We ran r2SCAN+rVV10 on BaAg₂(CO₃)₂ [P3̄] and found that its field gradient Vzz (Ag) is 17.2 ×10²¹ V/m², its field gradient's asymmetry (Ag) is 0.00, its field gradient Vzz (Ba) is -5.30 ×10²¹ V/m², its field gradient's asymmetry (Ba) is 0.00, its quadrupole coupling size (Ba) is 30.3 MHz and its highest NQR line (Ba) is 15.1 MHz.
When the thorium osmium germanide ThOs₂Ge₂ [I4/mmm] is calculated with r²SCAN, the field gradient Vzz (Th) is -37.0 ×10²¹ V/m², the field gradient's asymmetry (Th) is 0.00, the quadrupole coupling size (Th) is 2786 MHz, the highest NQR line (Th) is 836 MHz, the field gradient Vzz (Ge) is 5.73 ×10²¹ V/m² and the field gradient's asymmetry (Ge) is 0.00.
We ran r²SCAN on the calcium vanadium nitride Ca₂VN₃ [C2/c] and found that its field gradient Vzz (V) is 3.52 ×10²¹ V/m², its field gradient's asymmetry (V) is 0.93, its quadrupole coupling size (V) is 4.43 MHz and its highest NQR line (V) is 0.859 MHz.
When CaYbSbI [R3m] is calculated with r2SCAN+rVV10, the field gradient Vzz (Ca) is 1.46 ×10²¹ V/m², the field gradient's asymmetry (Ca) is 0.00, the quadrupole coupling size (Ca) is 1.44 MHz, the highest NQR line (Ca) is 0.308 MHz, the field gradient Vzz (Sb) is 4.87 ×10²¹ V/m² and the field gradient's asymmetry (Sb) is 0.00.
We ran r2SCAN+rVV10 on BaSeS2 [C2/c] and found that its field gradient Vzz (S) is 27.3 ×10²¹ V/m², its field gradient's asymmetry (S) is 0.17, its quadrupole coupling size (S) is 45.8 MHz and its highest NQR line (S) is 23.0 MHz.
When Y₁₂Cu₅Bi intermetallic [Immm] is calculated with r²SCAN, the field gradient Vzz (Bi) is 9.07 ×10²¹ V/m², the field gradient's asymmetry (Bi) is 0.03, the quadrupole coupling size (Bi) is 92.5 MHz and the highest NQR line (Bi) is 15.4 MHz.
We ran r²SCAN on KAg2SnF8 [P2/m] and found that its field gradient Vzz (Sn) is 7.38 ×10²¹ V/m² and its field gradient's asymmetry (Sn) is 0.25.
We ran r²SCAN on the calcium nickel nitride Ca₂Ni₃N₂ [Cmce] and found that its field gradient Vzz (Ca) is -3.72 ×10²¹ V/m², its field gradient's asymmetry (Ca) is 0.99, its quadrupole coupling size (Ca) is 3.67 MHz, its highest NQR line (Ca) is 0.704 MHz, its field gradient Vzz (N) is 1.49 ×10²¹ V/m² and its field gradient's asymmetry (N) is 0.72.
We ran r²SCAN on Hf2Ni2GaSb [I-42d] and found that its field gradient Vzz (Sb) is 3.20 ×10²¹ V/m², its field gradient's asymmetry (Sb) is 0.00, its quadrupole coupling size (Sb) is 42.0 MHz and its highest NQR line (Sb) is 12.6 MHz.
When hexagonal antiperovskite Ba₃SbN is calculated with r2SCAN+rVV10, the field gradient Vzz (Ba) is 6.20 ×10²¹ V/m², the field gradient's asymmetry (Ba) is 0.90, the quadrupole coupling size (Ba) is 35.4 MHz, the highest NQR line (Ba) is 19.9 MHz, the field gradient Vzz (Sb) is 3.55 ×10²¹ V/m² and the field gradient's asymmetry (Sb) is 0.00.
When Cs2CoF6 [Fm-3m] is calculated with r2SCAN+U, the field gradient Vzz (Cs) is 0.59 ×10²¹ V/m², the field gradient's asymmetry (Cs) is 0.00, the quadrupole coupling size (Cs) is 0.049 MHz, the highest NQR line (Cs) is 0.010 MHz, the field gradient Vzz (Co) is 14.5 ×10²¹ V/m² and the field gradient's asymmetry (Co) is 0.00.
When La12ZrCo7 [R-3] is calculated with r²SCAN, the field gradient Vzz (Zr) is 8.10 ×10²¹ V/m², the field gradient's asymmetry (Zr) is 0.00, the quadrupole coupling size (Zr) is 34.5 MHz and the highest NQR line (Zr) is 10.3 MHz.